## Ag-Pd compound Ag6Pd (space group R-3)
DFT-r2SCAN results
bulk modulus: 113 GPa

## AsBa2PZn (space group Pmmn)
r2SCAN+rVV10 results
bulk modulus: 44 GPa

## Sc-Al compound Sc3Al2 (space group P42/mnm)
DFT-r2SCAN results
bulk modulus: 77 GPa

## Ca2GeP4Sn3 (space group R-3m)
DFT-r2SCAN results
bulk modulus: 45 GPa

## NiRh2Pt (space group I-4m2)
DFT-r2SCAN results
bulk modulus: 252 GPa

## SrRhAuGa2 (space group P4/nmm)
DFT-r2SCAN results
bulk modulus: 86 GPa

## CrMnSi2 (space group P21)
DFT-r2SCAN results
bulk modulus: 198 GPa

## NNp2OP (space group P3m1)
DFT-r2SCAN results
bulk modulus: 138 GPa

## AsC2SnZr4 (space group P-6m2)
DFT-r2SCAN results
bulk modulus: 150 GPa

## barium lead hafnium oxide (BaPb5HfO8) (space group Immm)
SevenNet-0 (machine-learned potential) results
bulk modulus: 81 GPa

## hafnium tungsten boride (Hf2WB6) (space group R-3m)
DFT-r2SCAN results
bulk modulus: 280 GPa

## cesium zirconium oxide (Cs2ZrO3) (space group Cmcm)
DFT-r2SCAN results
bulk modulus: 46 GPa

## potassium iron fluoride (KFeF3) (space group Cmmm)
r2SCAN+U results
bulk modulus: 78 GPa

## S2Sc4SeSi (space group P2/m)
DFT-r2SCAN results
bulk modulus: 91 GPa

## yttrium zirconium gold germanide (YZrAu2Ge2) (space group P3m1)
DFT-PBEsol results
bulk modulus: 112 GPa

## AlNb4Se4Te4 (space group F-43m)
r2SCAN+rVV10 results
bulk modulus: 61 GPa